triclinic Na<sub>4</sub>PoO<sub>5</sub> (space group No. 2) by G0W0 from r2SCAN → lifetime of electrons 15 eV above the conduction bottom by G0W0 2.51 fs